Calculated properties

With PET-OMat-S (machine-learned potential), we obtain for W2HfTiO8 (Cmm2) (remark: doubtful: it relaxed to a cell whose proportions differ from the given one's by over 8%) a conventional cell volume of 289.5 Å³ and a number of atoms in the cell of 24.
With PBEsol, we obtain for Sn2InAl3O8 (Cm) a conventional cell volume of 377.1 Å³, a number of formula units Z of 2 and a volume per atom of 13.47 Å³.
With r2SCAN, we obtain for PbVO$_{2}$(PO$_{4}$) (P2$_{1}$/c, no. 14) a conventional cell volume (Z = 4) of 466.2 Å³.
Calculations on WCo$_{2}$ (Fd$\bar{3}$m, no. 227) with PET-OMat-S (machine-learned potential) yield a conventional cell volume of 288.1 Å³, a number of formula units Z of 8 and a volume per atom of 12.00 Å³.
With r2SCAN+rVV10, we obtain for spinel HgAl$_{2}$S$_{4}$ a conventional cell volume (56 atoms) of 1088 Å³.
With LDA, we obtain for MnRhP$_{4}$ (P2/m, no. 10) a conventional cell volume of 79.34 Å³, a number of formula units Z of 1 and a volume per atom of 13.22 Å³.
Calculations on LaLuTeO$_{6}$ (P2$_{1}$2$_{1}$2$_{1}$, no. 19) with r2SCAN yield a conventional cell volume (36 atoms) of 504.7 Å³.
Calculations on 1T-HfSe$_{2}$ (P$\bar{3}$m1, no. 164) with PBE+D3(BJ) yield a conventional cell volume of 72.54 Å³ and a number of formula units Z of 1.
Calculations on Ca$_{2}$CdSb$_{2}$ (Pnma, no. 62) with r2SCAN yield a conventional cell volume (Z = 4) of 600.2 Å³.
Calculations on Rb2Y2US6 (C2/m) with r2SCAN+rVV10 yield a conventional cell volume of 648.8 Å³, a number of formula units Z of 2 and a volume per atom of 29.49 Å³.
With PBEsol, we obtain for IrB (P4/nmm, no. 129) a conventional cell volume (4 atoms) of 42.13 Å³.
Calculations on Cd$_{3}$S$_{2}$Te (Cm, no. 8) with PET-OMat-S (machine-learned potential) yield a conventional cell volume (24 atoms) of 703.6 Å³ and a volume per atom of 29.32 Å³.
With r2SCAN, we obtain for TiCrNb16 (C2/m) a conventional cell volume of 632.9 Å³ and a number of formula units Z of 2.
Calculations on ZnCdAl$_{4}$Se$_{8}$ (C2, no. 5) with r2SCAN yield a conventional cell volume of 702.2 Å³ and a number of formula units Z of 2.
Calculations on LiCu$_{5}$Be(BF$_{4}$)F$_{12}$ (P1, no. 1) with r2SCAN+rVV10 yield a conventional cell volume (Z = 1) of 258.5 Å³.
Calculations on HfTaN3 (R3c) with r2SCAN yield a conventional cell volume (hexagonal axes) of 360.6 Å³, a number of formula units Z of 6 and a volume per atom of 12.02 Å³.